* NaYSeTe (space group R3m, no. 160): DFT (PBEsol) unit cell volume (hexagonal axes, Z = 3) 331.4 Å³, volume per atom 27.62 Å³
* ScNiMg (space group P-62m, no. 189): DFT (PBEsol) cell volume (9 atoms) 154.2 Å³
* Mg₄Ag₁₁Be (space group Pm-3m, no. 221): r2SCAN meta-GGA volume of the unit cell (16 atoms) 271.4 Å³, volume per atom 16.96 Å³
* chalcopyrite magnesium silicon arsenide: MS2 conventional cell volume 375.0 Å³, number of formula units Z 4, volume per atom 23.44 Å³
* Mg2Bi2O7 (space group C2/m): MS2 volume of the unit cell 327.6 Å³, number of formula units Z 2
* BiPuO₄ (space group I4₁/amd, no. 141): r2SCAN meta-GGA cell volume V 317.8 Å³, number of atoms in the cell 24
* K4Be4AsP3 (space group Imm2): HSE12 conventional cell volume (24 atoms) 508.4 Å³
* delafossite YCuO2 (space group R-3m): DFT (PBEsol) volume of the unit cell (hexagonal axes) 180.8 Å³, number of formula units Z 3